Simulation summary

We ran r²SCAN on Mg$_7$In$_2$Al$_2$ in C2/m and found that its hull distance is 102 meV/atom, its cohesive energy is 2.16 eV per atom, its N(E$_F$) is 0.37 per eV per atom, its bare electronic specific heat coefficient γ is 9.7 mJ/(mol K²) and its volumetric mass density is 3.10 g/cm3.

When Ca$_3$Rh$_4$P$_4$ in I$\bar{4}$3m is calculated with r²SCAN, the hull distance is 96 meV/atom, the cohesive energy is 4.82 eV per atom, the N(E$_F$) is 0.60 per eV per atom, the bare electronic specific heat coefficient γ is 15.5 mJ/(mol K²) and the volumetric mass density is 5.53 g/cm3.

When Au2TeSe in Cm, #8 is calculated with r2SCAN+rVV10, the hull distance is 9 meV/atom, the cohesive energy is 3.28 eV per atom, the N(E$_F$) is 0.16 per eV per atom, the bare electronic specific heat coefficient γ is 1.48 mJ/(mol K²), the volumetric mass density is 10.08 g/cm3 and the formation energy per atom including spin-orbit coupling is -0.063 eV per atom.

When ordered W$_{0.25}$Mo$_{0.75}$ in R$\bar{3}$m is calculated with r²SCAN, the hull distance is 4 meV/atom, the cohesive energy is 6.21 eV per atom, the N(E$_F$) is 0.50 per eV per atom, the bare electronic specific heat coefficient γ is 1.19 mJ/(mol K²), the volumetric mass density is 12.46 g/cm3 and the formation energy per atom including spin-orbit coupling is 0.005 eV per atom.